First-principles data

r2SCAN run on B₁₂GdH₁₂ (Cc, #9) finished: net moment per formula unit = 7.35 μB